Calculated properties

Ti₂CoNiPt₂Zn₂ in #115 by DFT-r2SCAN → E_above_hull 0.0 meV/atom, cohesive energy 4.77 eV atom⁻¹, total DOS at the Fermi energy 0.49 per eV per atom, bare linear specific-heat coefficient γb 9.28 mJ/(mol K²), ρ 11.11 g cm⁻³, heat of formation with spin-orbit effects included -0.633 eV atom⁻¹
LiYbCu₂P₂ in #164 by DFT-r2SCAN → E_above_hull 0.0 meV/atom, cohesive energy 3.85 eV atom⁻¹, total DOS at the Fermi energy 0.69 per eV per atom, bare linear specific-heat coefficient γb 9.66 mJ/(mol K²), ρ 6.92 g cm⁻³, heat of formation with spin-orbit effects included -0.840 eV atom⁻¹
Ca₂Pt₄GaGe₃ in #115 by DFT-r2SCAN → E_above_hull 3 meV/atom, cohesive energy 5.01 eV atom⁻¹, total DOS at the Fermi energy 0.51 per eV per atom, bare linear specific-heat coefficient γb 12.0 mJ/(mol K²), ρ 10.23 g cm⁻³, heat of formation with spin-orbit effects included -0.854 eV atom⁻¹
BaMgGa₂Al₂ in #164 by DFT-r2SCAN → E_above_hull 67 meV/atom, cohesive energy 3.07 eV atom⁻¹, total DOS at the Fermi energy 0.49 per eV per atom, bare linear specific-heat coefficient γb 6.90 mJ/(mol K²), ρ 4.24 g cm⁻³
Zr₃Co₂NiAl₃ in #189 by DFT-r2SCAN → E_above_hull 0.0 meV/atom, cohesive energy 5.25 eV atom⁻¹, total DOS at the Fermi energy 0.52 per eV per atom, bare linear specific-heat coefficient γb 11.07 mJ/(mol K²), ρ 6.23 g cm⁻³
La₆RuIrAu₂ in #14 by DFT-r2SCAN → E_above_hull 29 meV/atom, cohesive energy 5.03 eV atom⁻¹, total DOS at the Fermi energy 0.80 per eV per atom, bare linear specific-heat coefficient γb 18.9 mJ/(mol K²), ρ 8.26 g cm⁻³, heat of formation with spin-orbit effects included -0.643 eV atom⁻¹
TiNi₂Ir in #123 by DFT-r2SCAN → E_above_hull 0.0 meV/atom, cohesive energy 5.87 eV atom⁻¹, total DOS at the Fermi energy 0.52 per eV per atom, bare linear specific-heat coefficient γb 4.88 mJ/(mol K²), ρ 11.9 g cm⁻³, heat of formation with spin-orbit effects included -0.584 eV atom⁻¹
Ta₃VCr₇Al in #156 by DFT-r2SCAN → E_above_hull 155 meV/atom, cohesive energy 4.66 eV atom⁻¹, total DOS at the Fermi energy 0.66 per eV per atom, bare linear specific-heat coefficient γb 18.7 mJ/(mol K²), ρ 10.04 g cm⁻³, heat of formation with spin-orbit effects included 0.052 eV atom⁻¹
Ru₅RhAl₆ in #65 by DFT-r2SCAN → E_above_hull 2 meV/atom, cohesive energy 5.68 eV atom⁻¹, total DOS at the Fermi energy 0.68 per eV per atom, bare linear specific-heat coefficient γb 19.2 mJ/(mol K²), ρ 8.05 g cm⁻³
Ni₂Pd₆Cu₃ in #2 by DFT-r2SCAN → E_above_hull 43 meV/atom, cohesive energy 4.18 eV atom⁻¹, total DOS at the Fermi energy 0.58 per eV per atom, bare linear specific-heat coefficient γb 15.2 mJ/(mol K²), ρ 10.65 g cm⁻³
Sc₂PdAl₃ in #166 by DFT-r2SCAN → E_above_hull 0.0 meV/atom, cohesive energy 4.56 eV atom⁻¹, total DOS at the Fermi energy 0.63 per eV per atom, bare linear specific-heat coefficient γb 8.94 mJ/(mol K²), ρ 4.40 g cm⁻³
La4CoCu2 in C2/m by DFT-r2SCAN → E_above_hull 86 meV/atom, cohesive energy 4.07 eV atom⁻¹, total DOS at the Fermi energy 0.89 per eV per atom, bare linear specific-heat coefficient γb 14.70 mJ/(mol K²), ρ 6.44 g cm⁻³
Ti₁₉Se₂₀ in #1 by DFT-r2SCAN → E_above_hull 17 meV/atom, cohesive energy 4.86 eV atom⁻¹, total DOS at the Fermi energy 0.39 per eV per atom, bare linear specific-heat coefficient γb 35.9 mJ/(mol K²), ρ 5.80 g cm⁻³
PdGa₂ in #225 by DFT-r2SCAN → E_above_hull 20 meV/atom, cohesive energy 3.70 eV atom⁻¹, total DOS at the Fermi energy 0.35 per eV per atom, bare linear specific-heat coefficient γb 2.49 mJ/(mol K²), ρ 7.87 g cm⁻³
PdBr in #166 by r2SCAN+rVV10 → E_above_hull 33 meV/atom, cohesive energy 3.23 eV atom⁻¹, total DOS at the Fermi energy 0.43 per eV per atom, bare linear specific-heat coefficient γb 2.04 mJ/(mol K²), ρ 7.06 g cm⁻³
Pd₅Te₂ in #15 by DFT-r2SCAN → E_above_hull 40 meV/atom, cohesive energy 3.84 eV atom⁻¹, total DOS at the Fermi energy 0.37 per eV per atom, bare linear specific-heat coefficient γb 6.02 mJ/(mol K²), ρ 10.25 g cm⁻³, heat of formation with spin-orbit effects included -0.253 eV atom⁻¹